4H-silicon carbide (#186), Al$_{Si}$-O$_{C}$ complex
functional: HSE06
transition level ε(+1/0) measured from the VBM: 2.62 eV
donor ionization energy (+1/0): 0.52 eV
acceptor ionization energy (0/−1): 2.90 eV
transition level ε(0/−1) measured down from the CBM: 0.24 eV

tetragonal AgLaOTe (#129), N$_{O}$
functional: r2SCAN with HSE06 band edges
acceptor ionization energy (0/−1): 0.03 eV
transition level ε(0/−1) measured down from the CBM: 2.37 eV

rutile SnO2 (P42/mnm), vacancy of O next to a vacancy of O
functional: PBE0
remark: v_O–v_O(+4) may not be converged
transition level ε(+4/+2) measured from the VBM: 1.54 eV

monoclinic Mg$_3$CaGeN$_4$ (#8), Al$_{Mg}$, site 2a at 0.79 0 0.15
functional: HSE06
transition level ε(+1/0) measured from the VBM: 2.30 eV
donor ionization energy (+1/0): 0.02 eV